Simulation summary

Crystal & Symmetry & Method & Net spin moment (with spin-orbit coupling) [μB per formula unit] \\
\hline
Cl5I2Nb & I4mm & r2SCAN+rVV10 & 0.20 \\